| crystal | space group | theory | remark | result |
|---|---|---|---|---|
| trigonal intermetallic CoAg | P3m1, No. 156 | GGA-PBEsol | another spin order may be lower | total magnetic moment 1.69 μB/formula unit |
| orthorhombic bromine trifluoride (BrF3) | Cmc21, No. 36 | r2SCAN meta-GGA | - | magnetic moment 0.00 μB per formula unit |